Simulation summary

RbCuI4 (P42/m) by r2SCAN => magnetic moment 0.00 μB/formula unit